Computed values

Within r²SCAN, RuSnY₄ (space group C2/c, No. 15) is found to have a net spin moment (with spin-orbit coupling) of 0.57 μB per formula unit. CuIrRh₄ (space group C2/m, No. 12) was studied in r²SCAN, where its net spin moment (with spin-orbit coupling) equals 1.37 μB per formula unit. Within r2SCAN+rVV10, CsGeS₃Yb (space group Cmcm, No. 63) is found to have a net spin moment (with spin-orbit coupling) of 0.11 μB per formula unit. Within r²SCAN, ZrIrIn (space group P-62m) is found to have a net spin moment (with spin-orbit coupling) of 0.07 μB per formula unit. Within r²SCAN, IrV₈ (space group I4/mmm, No. 139) is found to have a net spin moment (with spin-orbit coupling) of 0.75 μB per formula unit. Within r²SCAN, BO₉P₂PbZn (space group P1̄, No. 2) is found to have a net spin moment (with spin-orbit coupling) of 1.00 μB per formula unit. PSb₂SeSr₆ (space group P2₁/c, No. 14) was studied in r2SCAN+rVV10, where its net spin moment (with spin-orbit coupling) equals 0.97 μB per formula unit. Within r²SCAN, HfRu5Ga4 (space group P4/mmm) is found to have a net spin moment (with spin-orbit coupling) of 0.67 μB per formula unit. STe₂Ti₂ (space group P2₁/m, No. 11) was studied in r²SCAN, where its net spin moment (with spin-orbit coupling) equals 0.28 μB per formula unit. HfNi₁₀Y (space group Pmmm, No. 47) was studied in r²SCAN, where its net spin moment (with spin-orbit coupling) equals 3.40 μB per formula unit. Br₄Cu₂I (space group P1, No. 1) was studied in r2SCAN+rVV10, where its net spin moment (with spin-orbit coupling) equals 0.98 μB per formula unit. Within r2SCAN+rVV10, Fr2U3Se8 (space group C2/m) is found to have a net spin moment (with spin-orbit coupling) of 1.87 μB per formula unit.